DFT results

r2SCAN meta-GGA gives ZrTi2Mo3N6 in P3m1 a conventional cell volume (Z = 1) of 122.0 Å³.
DFT (PBEsol) gives Fe2Ni in P-3m1 a volume of the unit cell (Z = 1) of 33.00 Å³.
r2SCAN meta-GGA predicts that IrNi5 in Cmmm, No. 65 has a volume of the unit cell (Z = 2) of 135.4 Å³ and a volume per atom of 11.28 Å³.
r²SCAN+rVV10 gives CuPtSr2 in R3m, No. 160 a conventional cell volume (hexagonal axes) of 377.5 Å³ and a number of formula units Z of 3.
PET-MAD-S 1.6 (machine-learned potential) gives Sr3BaO8 in Pmm2, No. 25 (remark: doubtful: it relaxed to a cell whose proportions differ from the given one's by over 8%) a unit cell volume of 216.6 Å³ and a number of formula units Z of 1.
MACE-MPA-0 (machine-learned potential) predicts that A-type Y2O3 has a unit cell volume (Z = 1) of 69.31 Å³.
r2SCAN meta-GGA predicts that La6Zn2C in P21/c has a volume of the conventional unit cell (Z = 2) of 540.2 Å³.
rVV10 gives HfWSe2Te2 in P-6m2 a unit cell volume of 154.0 Å³ and a number of atoms in the cell of 6.
r²SCAN+rVV10 predicts that Au2RuSe3 in Pm has a unit cell volume of 1557 Å³ and a number of atoms in the cell of 78.
HSE06+D3 gives CdBaAsH in P4/nmm, No. 129 a unit cell volume of 172.8 Å³, a number of formula units Z of 2 and a volume per atom of 21.60 Å³.
HISS+SOC predicts that BiIn2 in P63/mmc, No. 194 has a cell volume (Z = 2) of 174.5 Å³.
optB88-vdW predicts that Ga2Cu4Ti3 in P-62m, No. 189 has a unit cell volume of 129.6 Å³ and a number of formula units Z of 1.